First-principles data

TASK run on AsSe2 (space group C2, #5) finished: calculated smallest direct gap = 2.152 eV